{"formula": "Sc3MnZn2", "sg": "P4/mmm", "xc": "r²SCAN", "average Bader volume per Sc atom [Å³]": 12.6, "average Bader volume per Mn atom [Å³]": 25.4, "average Bader volume per Zn atom [Å³]": 24.8}
{"formula": "Rb3ErV2O8", "sg": "P-3m1", "case": "same cell size and shape as K3ErV2O8", "xc": "HSE06", "magnetization M [μB/atom]": 0.21}
{"formula": "Fe2ZrO5", "sg": "C2/c", "xc": "r²SCAN", "largest site-resolved magnetic moment [μ_B]": 3.71, "spontaneous magnetization [T]": 0.00, "E(lowest non-FM order) − E(FM) [meV per magnetic atom]": -241}
{"formula": "CaCu5-type SrPt5", "case": "(10-10) surface, top layer SrPt, then Pt", "xc": "r²SCAN", "electron work function [eV]": 3.31}
{"formula": "NbVO5", "sg": "Pnma", "case": "(011) surface, ending in O over half a plane of O and V, from the bulk band edges", "xc": "r²SCAN", "VBM depth below vacuum [eV]": 9.22}
{"formula": "AgIn2AsSe2", "sg": "I-4m2", "xc": "r²SCAN", "elastic shear modulus [GPa]": 17, "modulus of elasticity in tension [GPa]": 47}
{"formula": "ZnSnF6", "sg": "R-3", "xc": "r2SCAN + spin-orbit coupling", "valence-band spin-splitting energy [meV]": 0.00, "linear spin-splitting coefficient for holes [eV Å]": 0.00, "spin splitting of the conduction band [meV]": 0.00, "spin-splitting coefficient α for conduction electrons [eV Å]": 0.00}
{"formula": "Ba3Pd2As4", "sg": "C2/m", "xc": "r2SCAN+rVV10", "interband ε_2 at 0.5 eV": 9.8, "interband ε_2 at 0.75 eV": 5.8, "interband ε_2 at 1 eV": 8.7, "interband ε_2 at 1.25 eV": 8.3, "interband ε_2 at 1.5 eV": 13, "interband ε_2 at 2 eV": 14}
{"formula": "amorphous Lu0.6Ta0.4O1.9–1L-WSe2 interface", "xc": "dielectric-dependent PBE0", "remark": "a learned potential made the glass; this method failed its lab check", "calculated band-gap energy of the gate insulator [eV]": 5.944}
{"formula": "Y4ScZn", "sg": "P4/mmm", "xc": "r²SCAN", "E_f [eV atom⁻¹]": -0.08}
{"formula": "monoclinic ZrO2", "sg": "P21/c", "case": "substitutional niobium on the zirconium site (NbZr)", "xc": "r2SCAN with HSE06 band edges", "unpaired electron count at charge +1": 0.00, "unpaired electron count at charge 0": 1, "unpaired electron count at charge -1": 2}
{"formula": "spinel MnFe2O4", "sg": "Fd-3m", "xc": "r2SCAN+U", "density ρ [g cm⁻³]": 4.93, "ΔE vs. competing phases [meV per atom]": -39, "experiment": "density = 5 g/cm³ (spinel, 293 K)"}
{"formula": "GaAs", "case": "H(i) migration, charge state -1", "xc": "HSE06", "3D migration barrier [eV]": 0.98}
{"formula": "In6IrO12", "sg": "R-3", "xc": "r²SCAN", "bulk modulus B_0 [GPa]": 170}
{"formula": "TiSn5In2O2", "sg": "I4/mmm", "xc": "r²SCAN", "E_f [eV atom⁻¹]": -0.34}
{"formula": "α-Li2ZnGeS4", "xc": "r²SCAN", "calculated direct-gap volume deformation potential a_V [eV]": 0.64, "incompressibility K [GPa]": 45.4}